Simulation summary

When YTlGeSe3 in P21/m is calculated with r²SCAN+rVV10, the electron occupation of the 6s subshell per thallium atom is 1.9, the VBM-referenced center of mass of the occupied Tl 6s partial DOS is -4.75 eV, the electron occupation of the 6p subshell per thallium atom is 0.9, the electron occupation of the 4d subshell per yttrium atom is 1.8, the electron occupation of the 4s subshell per germanium atom is 1.7 and the VBM-referenced center of mass of the occupied Ge 4s partial DOS is -7.40 eV.